HSE06 run on TaNbO₄ in #88 finished: calculated least direct gap = 1.63 eV, calculated band gap with spin-orbit coupling = 1.45 eV, density = 8.03 g/cm³, energy above competing phases = 55 meV/atom
HSE06+SOC run on GaAlF₆ in #148, holes (remark: The holes are so heavy that they may hop rather than move in bands, which the calculation assumes) finished: Seebeck coefficient at 300 K (doping 1e+18 per cm³) = 835 μV/K, Seebeck coefficient at 300 K (doping 1e+19 per cm³) = 636 μV/K, Seebeck coefficient at 300 K (doping 1e+20 per cm³) = 439 μV/K, Seebeck coefficient at 300 K (doping 1e+21 per cm³) = 246 μV/K
HSE06 run on zinc-blende SiGe, complex formed by phosphorus incorporated on the germanium sublattice and boron incorporated on the silicon sublattice, atomically ordered alloy (remark: B_Si–P_Ge(0) can rearrange into a lower defect; B_Si(-1) can rearrange into a lower defect) finished: binding energy (positive if they attract) (Fermi level at the valence band's top) = 0.32 eV, binding energy (positive if they attract) (Fermi level at mid-gap) = 0.32 eV, binding energy (positive if they attract) (Fermi level at the conduction band's bottom) = 0.32 eV, binding energy (positive if they attract) (between neutral defects) = 1.41 eV
r2SCAN+rVV10 run on C₁₅H₁₄O₅ in #2 finished: nearest neighbours (H–O) = 1.02 Å, nearest neighbours (C–H) = 1.08 Å, nearest neighbours (C–O) = 1.23 Å, nearest neighbours (C–C) = 1.38 Å
r2SCAN run on Mg₂Cu₂Zn in #15 finished: bulk modulus = 74 GPa
G₀W₀@r2SCAN run on SbTe₂ in #164 finished: lifetime of electrons at 2 eV by G0W0 = 9.6 fs, inelastic mean free path of electrons at 2 eV by G0W0 = 10.5 nm, inelastic mean free path of electrons at 5 eV by G0W0 = 3.0 nm, lifetime of holes at 2 eV by G0W0 = 6.1 fs, inelastic mean free path of holes at 2 eV by G0W0 = 7.1 nm
r2SCAN run on Pd₆PtZn₅ in #71 finished: mean interband ε2 from 800 to 2500 nm = 31
r2SCAN+rVV10 run on BaHgSe2 in Pmc21 finished: mean electron effective mass = 0.36 electron masses
r2SCAN+rVV10 run on SnGeTe₃ in #162, calculated at 300 K finished: median speed (heat carriers along the best direction) = 1.1 km/s, median lifetime (heat carriers along the best direction) = 16 ps
r2SCAN run on tetragonal CdP₂ finished: formation energy = -0.20 eV per atom
r2SCAN run on HfCu₂Ag in #225 finished: unscreened plasma energy of free electrons = 5.16 eV, lowest plasmon = 13.01 eV, plasmonic quality −ε1/ε2 at 633 nm = 0.87, sunlight absorbed by an opaque piece = 39 %, daylight through a 10 nm film = 51 %, mean interband ε2 from 800 to 2500 nm = 31
r2SCAN+rVV10 run on CoAl (110) [Pm3̄m] on K₃OI (110) [Pm3̄m] finished: shortest distance across = 3.17 Å, interface dipole = 3.43 eV
r2SCAN run on Au₆GaGe₂ in #12 finished: mean Bader basin volume (Au) = 21.7 Å³, mean Bader basin volume (Ga) = 13.3 Å³, mean Bader basin volume (Ge) = 17.0 Å³
r2SCAN run on CaNi5P3 in Cmcm finished: absorption of a small sphere in water (400 to 700 nm) = 22 μm²/μm³, absorption of a small sphere in water (700 to 1350 nm) = 5.6 μm²/μm³
PBEsol run on (010) Nb₅Cr surface in #65, d_slab = 20.0 Å finished: density of states within about 0.2 eV of the Fermi level = 1.208 states/eV per atom
r2SCAN+SOC run on InB₄As₂P₃ in #160 finished: volume = 15.0 Å³ per atom